DFT results

PBE gives HfTiSiGe (space group Pm) a volume of the unit cell of 134.0 Å³ and a number of formula units Z of 2. r2SCAN gives Cu2IrMg (space group P4/mmm) a volume of the unit cell (Z = 1) of 53.11 Å³. SevenNet-0 (machine-learned potential) gives Ti2VGe2 (space group P4/mbm) a volume of the unit cell (Z = 2) of 156.6 Å³. OFR2 gives Fe5Al3 (space group Im-3m) a volume of the unit cell (16 atoms) of 178.3 Å³ and a volume per atom of 11.14 Å³.